Lu$_{5}$O$_{24}$Y$_{11}$ (P1, no. 1) / r²SCAN / energy above the convex hull 2 meV atom⁻¹ / cohesion energy 7.24 eV per atom / crystal density 6.36 g/cm^3
AuCuHgS$_{4}$Si (I-4, no. 82) / r²SCAN / volume per atom 20 Å³/atom